Computed values

Formula  Symmetry  Theory  top of the phonon spectrum at Γ with the LO–TO correction applied [cm^-1]
DyFeO3  Pnma  r²SCAN+U, with HSE06's ε∞  666
hexagonal YFeO₃  #185  r²SCAN+U, with HSE06's ε∞  733